DFT results

r2SCAN run on tetragonal Mn₂FeB₂ [#127] finished: highest magnetic moment on any atom = 2.38 Bohr magnetons, magnetic polarization J = 1.71 T, abs(P(E_F)) = 43 %, energy of the lowest non-ferromagnetic order relative to the ferromagnetic state = 47 meV per magnetic atom
r2SCAN run on orthorhombic perovskite SrOsO₃, (001) facet, outermost layer 2 O, subsurface O finished: isotropic surface stress f (tensile positive) = 2.0 N/m
r2SCAN+rVV10 run on trigonal SrInP [#156] finished: first-neighbor distance r(In–P) = 2.71 Å, first-neighbor distance r(Sr–P) = 3.00 Å
r2SCAN+rVV10 run on MnVS4 [C2/m] finished: Mn local moment = 3.09 Bohr magnetons, V local moment = 1.18 Bohr magnetons
r2SCAN run on La3SbN2 [Pmmn], at 300 K finished: size of cubic forces relative to harmonic forces in per cent for classical thermal motion = 15, percent of heat-carrying phonon scattering due to four-phonon processes = 8, percentage contribution of tunneling to thermal conductivity = 5
r2SCAN shifted to the HSE06 gap run on hexagonal perovskite Ba₅Nb₄O₁₅ finished: long-wavelength limit of the optical refractive index n_∞ = 2.13, high-frequency dielectric constant = 4.54, n(589 nm) = 2.19, long-wavelength refractive-index anisotropy = 0.098, Δn(589 nm) = 0.107, reciprocal dispersive power = 28
LDA run on zinc-blende Si₀.₅Ge₀.₅ finished: volume = 20.9 Å3/atom
r2SCAN run on LaPt2SnSi [P4/nmm], 119Sn Mössbauer spectrum finished: chemical isomer shift of tin relative to SnO₂ or CaSnO₃ = 1.77 mm/s, ΔE_Q(Sn) = 1.02 mm/s, principal component of the electric field gradient at the tin site = -12.3 ×10²¹ V/m², asymmetry parameter of the electric field gradient at Sn = 0.00
r2SCAN+rVV10 run on tetragonal Ba₄P₂Te [#122] finished: total magnetic moment per atom = 0.00 μB per atom
r2SCAN with HSE06 band edges run on monoclinic Y₃BiO₃ [#12], H interstitial, in the growth that favours it most (remark: further charges may be stable) finished: energy of formation for net charge -1 with the electron chemical potential at the VBM = 0.10 eV
HSE06 run on tetragonal SrAcON [#123] finished: calculated smallest direct gap = 1.13 eV, calculated fundamental gap including spin–orbit effects = 0.56 eV, calculated smallest same-k valence-to-conduction gap with SOC = 0.70 eV
r2SCAN run on BeCd3S4 [I-42m], (100) surface, 5.6 Å film finished: surface energy per unit area = 1.16 J/m²